Simulation summary

* Mg2Rh (space group I4/mcm, tetragonal): PBEsol density of states within about 0.2 eV of the Fermi energy 0.363 states/eV per atom, shear modulus (VRH average) 34.22 GPa, Young's modulus E in the Hill approximation 87.72 GPa, second-order elastic constant C11 97.37 GPa, second-order elastic constant C12 59.79 GPa, second-order elastic constant C13 38.89 GPa
* Ni3GaTe2, free-standing 2D crystal, two layers, turned 180°, Te over Ga: rMS-RPBEl density of states within about 0.2 eV of the Fermi energy 0.584 states/eV per atom
* Mg2Al (space group C2/c, monoclinic): LDA (VWN) density of states within about 0.2 eV of the Fermi energy 0.435 states/eV per atom
* PdMg5 (space group P-62m, hexagonal): PBEsol density of states within about 0.2 eV of the Fermi energy 0.372 states/eV per atom, isotropically averaged Drude plasma energy 6.683 eV, intraband plasma energy for polarisation parallel to the basal plane 6.658 eV, Drude ħω_p (c-axis component) 6.734 eV, bulk resistivity × MFP, directional mean 10.52 10⁻¹⁶ Ω m², basal-plane ρλ 10.45 10⁻¹⁶ Ω m²
* YZrN2 (space group P4/mmm, tetragonal): PBEsol density of states within about 0.2 eV of the Fermi energy 0.228 states/eV per atom, mean magnitude of the group velocity on the Fermi surface 8.805 10⁵ m/s, shear modulus (VRH average) 156.2 GPa, Young's modulus E in the Hill approximation 378.4 GPa, second-order elastic constant C11 413.2 GPa, second-order elastic constant C12 146.6 GPa
* CoNi6Sb (space group P4/mmm), +1% biaxial strain in the (110) plane: PBEsol density of states within about 0.2 eV of the Fermi energy 1.286 states/eV per atom, DOS spin polarization near E_F -71.41 %, largest atomic spin magnetic moment 1.842 μ_B, energy relative to the unstrained structure 2.317 meV atom⁻¹, mean in-plane stress σ_∥ (positive = tensile) 3.354 GPa
* ZrSeTe (space group P3m1, trigonal), +2.4% biaxial strain in the (0001) plane: HSE06 density of states within about 0.2 eV of the Fermi energy 0.105 states/eV per atom
* ordered CoGa0.75Al0.25 (space group R-3m, rhombohedral), at 1.5 GPa: r2SCAN density of states within about 0.2 eV of the Fermi energy 0.562 states/eV per atom
* MnFeB3 (space group Cmcm, orthorhombic), (0 0 1) surface, 10.3 Å film: PBEsol density of states within about 0.2 eV of the Fermi energy 0.543 states/eV per atom, DOS spin polarization near E_F -24.11 %, largest atomic spin magnetic moment 2.265 μ_B
* BiGaAs2 (space group R3m), on the lattice of BiSbAs2: rev-vdW-DF2 density of states within about 0.2 eV of the Fermi energy 0.209 states/eV per atom, mean magnitude of the group velocity on the Fermi surface 4.359 10⁵ m/s
* Mo2Zn, (10-10) slab, about 12 Å thick ({211} on the underlying cubic axes): HSE06 density of states within about 0.2 eV of the Fermi energy 0.531 states/eV per atom
* CoAuBi3 (space group P2_1/m, monoclinic), -1% biaxial strain in the (001) plane: rev-vdW-DF2 density of states within about 0.2 eV of the Fermi energy 0.599 states/eV per atom
* Fe3Pt2Ni (space group C2/m), at 9 GPa: vdW-DF-C09 density of states within about 0.2 eV of the Fermi energy 0.710 states/eV per atom, DOS spin polarization near E_F -42.01 %, largest atomic spin magnetic moment 2.672 μ_B
* cobalt diselenide (CoSe2) (space group Fd-3m, cubic), (0 0 1) surface, 7.2 Å film: v2-sregTM density of states within about 0.2 eV of the Fermi energy 0.807 states/eV per atom
* FeRuPt4Ni4 (space group P4mm, tetragonal), +1.5% biaxial strain in the (110) plane, other dimensions held: HSE06 density of states within about 0.2 eV of the Fermi energy 0.376 states/eV per atom, DOS spin polarization near E_F -25.90 %, largest atomic spin magnetic moment 3.433 μ_B
* CoSn (space group Pm-3m, cubic), on the lattice of CoAl: r2SCAN+SOC density of states within about 0.2 eV of the Fermi energy 0.778 states/eV per atom, magnitude of the largest atomic orbital magnetic moment 0.016 μ_B
* LaSr2Ca3 (space group P4/mmm, tetragonal): PBEsol density of states within about 0.2 eV of the Fermi energy 1.440 states/eV per atom, shear modulus (VRH average) 7.05 GPa, Young's modulus E in the Hill approximation 18.62 GPa, second-order elastic constant C11 29.50 GPa, second-order elastic constant C12 5.77 GPa, second-order elastic constant C13 16.60 GPa
* Cu2Ni3Sn2 (space group C2/m, monoclinic), at 9 GPa: TM density of states within about 0.2 eV of the Fermi energy 0.565 states/eV per atom
* MnRh2Al3 (space group P4/mmm, tetragonal): r2SCAN density of states within about 0.2 eV of the Fermi energy 0.265 states/eV per atom, DOS spin polarization near E_F 6.30 %, largest atomic spin magnetic moment 2.992 μ_B
* ZrPd4Al3 (space group R-3m): HSE06 density of states within about 0.2 eV of the Fermi energy 0.476 states/eV per atom
* BaTa2P2 (space group I4/mmm, tetragonal), on the lattice of BaV2P2: HSE06 density of states within about 0.2 eV of the Fermi energy 0.297 states/eV per atom
* L11 PtCu (space group R-3m): HSE06 density of states within about 0.2 eV of the Fermi energy 0.298 states/eV per atom, mean magnitude of the group velocity on the Fermi surface 10.61 10⁵ m/s
* Ti4TaCo3 (space group P4/mmm, tetragonal), -0.8% uniaxial strain along [110]: r2SCAN density of states within about 0.2 eV of the Fermi energy 0.996 states/eV per atom, energy relative to the unstrained structure 0.447 meV atom⁻¹, tension-positive uniaxial stress -1.116 GPa
* Nb4N5 (space group I4/m, tetragonal), +1.6% biaxial strain in the (001) plane, other dimensions held: LAK density of states within about 0.2 eV of the Fermi energy 0.234 states/eV per atom